DFT results

compound; space group; case; theory; result
Sc4Au3SrO12; No. 204; -; DFT-r2SCAN; "E_above_hull 63 meV atom⁻¹; atomization energy per atom 5.44 eV/atom; density of states at the Fermi energy 0.39 per eV per atom; bare linear specific-heat coefficient γb 18.2 mJ/(mol K²); crystal density 7.21 g/cc; formation energy with SOC -2.340 eV/atom"
Ta3V2TiGe3; No. 38; -; PBEsol+DMFT; Sommerfeld parameter γ 44.199 mJ/(mol K²)
SnCoY4; No. 15; -; DFT-r2SCAN; "E_above_hull 82 meV atom⁻¹; atomization energy per atom 4.43 eV/atom; density of states at the Fermi energy 0.62 per eV per atom; bare linear specific-heat coefficient γb 8.82 mJ/(mol K²); crystal density 5.41 g/cc; formation energy with SOC -0.350 eV/atom"
CoErC; No. 131; ε_[100] = -1.6%, uniaxial; PBEsol+DMFT; Sommerfeld parameter γ 15.870 mJ/(mol K²)